[r²SCAN+rVV10] Sr2Y4Sb3N2 in I4/mmm: energy above the convex hull = 107 meV per atom, E_coh per atom = 5.02 eV/atom, electronic density of states at the Fermi level N(E_F) = 0.25 per eV per atom, bare linear specific-heat coefficient γ_b = 6.5 mJ/(mol K²), crystallographic density D_x = 5.38 g/cm3, heat of formation with spin-orbit effects included = -1.454 eV/atom
[r2SCAN] Ta6Mo2Os in C2/m: energy above the convex hull = 0.0 meV per atom, E_coh per atom = 7.76 eV/atom, electronic density of states at the Fermi level N(E_F) = 0.44 per eV per atom, bare linear specific-heat coefficient γ_b = 9.45 mJ/(mol K²), crystallographic density D_x = 16.05 g/cm3, heat of formation with spin-orbit effects included = -0.315 eV/atom
[r2SCAN] VCrC in P21/c: energy above the convex hull = 121 meV per atom, E_coh per atom = 5.54 eV/atom, electronic density of states at the Fermi level N(E_F) = 0.42 per eV per atom, bare linear specific-heat coefficient γ_b = 3.00 mJ/(mol K²), crystallographic density D_x = 6.09 g/cm3
[r2SCAN] LaCoIr2Al4 in R-3m: energy above the convex hull = 53 meV per atom, E_coh per atom = 5.45 eV/atom, electronic density of states at the Fermi level N(E_F) = 0.36 per eV per atom, bare linear specific-heat coefficient γ_b = 6.80 mJ/(mol K²), crystallographic density D_x = 8.47 g/cm3, heat of formation with spin-orbit effects included = -0.783 eV/atom
[r2SCAN] CeRu2P2 in I4/mmm: energy above the convex hull = 0.0 meV per atom, E_coh per atom = 5.78 eV/atom, electronic density of states at the Fermi level N(E_F) = 0.61 per eV per atom, bare linear specific-heat coefficient γ_b = 7.15 mJ/(mol K²), crystallographic density D_x = 8.31 g/cm3
[r2SCAN] La4Ag2AuIn in R-3m: energy above the convex hull = 13 meV per atom, E_coh per atom = 3.93 eV/atom, electronic density of states at the Fermi level N(E_F) = 0.81 per eV per atom, bare linear specific-heat coefficient γ_b = 15.20 mJ/(mol K²), crystallographic density D_x = 7.95 g/cm3, heat of formation with spin-orbit effects included = -0.524 eV/atom
[r2SCAN] CaAg4As2 in R-3m: energy above the convex hull = 36 meV per atom, E_coh per atom = 3.11 eV/atom, electronic density of states at the Fermi level N(E_F) = 0.09 per eV per atom, bare linear specific-heat coefficient γ_b = 1.47 mJ/(mol K²), crystallographic density D_x = 7.42 g/cm3
[r2SCAN] YMgSn2 in I-42m: energy above the convex hull = 0.0 meV per atom, E_coh per atom = 3.65 eV/atom, electronic density of states at the Fermi level N(E_F) = 0.19 per eV per atom, bare linear specific-heat coefficient γ_b = 1.80 mJ/(mol K²), crystallographic density D_x = 5.82 g/cm3, heat of formation with spin-orbit effects included = -0.562 eV/atom